First-principles data

Within PBE, Zr2Al3C4 (space group P63/mmc) is found to have a volume of the unit cell (Z = 2) of 217.7 Å³.
ScZrH4 (space group R-3m, No. 166) was studied in PET-MAD-S 1.6 (machine-learned potential), where its volume of the unit cell (hexagonal axes) equals 165.5 Å³ and its number of atoms in the cell equals 18.
Within r²SCAN+rVV10, half-Heusler TiIrAs (space group F-43m, No. 216) is found to have a cell volume V of 203.9 Å³ and a number of formula units Z of 4.
Within r²SCAN+D4, AlICl6 (space group P2_1, No. 4) is found to have a cell volume (Z = 2) of 476.2 Å³.
AlW (space group P3m1, No. 156) was studied in PET-OMAD-S (machine-learned potential), where its unit cell volume equals 93.18 Å³, its number of atoms in the cell equals 6 and its volume per atom equals 15.53 Å³.
Within r²SCAN, ScMg2Ni (space group I4/mmm, No. 139) is found to have a volume of the unit cell of 300.6 Å³ and a number of atoms in the cell of 16.
Within r²SCAN, CsSc4As2Te3 (space group P-6m2) is found to have a unit cell volume (10 atoms) of 269.1 Å³ and a volume per atom of 26.91 Å³.
Within MACE-MPA-0 (machine-learned potential), BaPbSn2O6 (space group P4/mmm, No. 123) is found to have a unit cell volume (Z = 1) of 143.0 Å³ and a volume per atom of 14.30 Å³.